First-principles data

With PBE+D3(BJ), we obtain for ZrSnS2Se2 (P2/m) (remark: doubtful) a density of states within about 0.2 eV of the Fermi level of 0.154 states/eV per atom.